## AgAuNiSn in P3m1, at 10 GPa
r2SCAN results
volume: 16.1 Å³/atom

## MoRhPt in I4mm, tetragonal
PET-OMAD-S (machine-learned potential) results
lowest optical phonon at the zone centre (negative if imaginary): 116.3 cm⁻¹

## Ag3InAl2Se6 in I-4, tetragonal, holes
HSE06 with spin–orbit coupling results
highest power factor over relaxation time (300 K): 6.7 ×10¹⁰ W/(m K² s)
highest power factor over relaxation time (600 K): 16 ×10¹⁰ W/(m K² s)
highest power factor over relaxation time (900 K): 22 ×10¹⁰ W/(m K² s)

## CaY2Cu2AgIn3 in Amm2, orthorhombic
r2SCAN results
volume: 22.0 Å³/atom

## Sr5AuZn2 in I4/mcm, tetragonal
r2SCAN results
remark: metallic, and in good metals electrons carry most of the heat
bulk over shear modulus: 2.22
longitudinal sound speed: 2.95 km/s
transverse sound speed: 1.56 km/s
mean sound speed: 1.75 km/s
Debye temperature: 160 K
minimum lattice thermal conductivity: 0.32 W/(m K)

## PdAu2In2 in P-3m1, trigonal, on the lattice of CoAu2In2
r2SCAN results
density of states within about 0.2 eV of the Fermi level: 0.347 states/eV per atom

## KFe2O4(O2) in P-1, triclinic
r2SCAN+U results
electron mass (at 2° from [1−11]): 3.0 m_e
electron mass (at 15° from [110]): 13 m_e
electron mass (at 9° from [1−1−1]): 19 m_e

## Sc2Zr2FeRuCo2 in I4mm, tetragonal, +2.4% biaxial strain in the (001) plane, other dimensions held
r2SCAN results
lowest optical phonon at the zone centre (negative if imaginary): 109.8 cm⁻¹